First-principles data

HfTi3N2 (Imma) | SevenNet-l3i5 (machine-learned potential) | unit-cell volume: 317.2 Å³ | number of atoms in the cell: 24
Sr2Cd3 (No. 63) | r2SCAN | unit-cell volume (Z = 4): 643.0 Å³
SnSi3 (No. 156) | PBEsol | unit-cell volume: 93.07 Å³ | number of atoms in the cell: 4
BaFe2AsP (No. 107) | r2SCAN | unit-cell volume (10 atoms): 204.3 Å³
AgNbSe3 (No. 63) | r2SCAN | unit-cell volume: 428.7 Å³ | number of formula units Z: 4 | volume per atom: 21.43 Å³
Ba6Sr8Ir (No. 148) | r2SCAN | unit-cell volume (hexagonal axes, 45 atoms): 2570 Å³
Li2TaVO6 (No. 146) | PET-OMAD-S (machine-learned potential) | unit-cell volume (hexagonal axes, Z = 3): 296.7 Å³
Sc2NiPt (No. 225) | r2SCAN | unit-cell volume (Z = 4): 267.4 Å³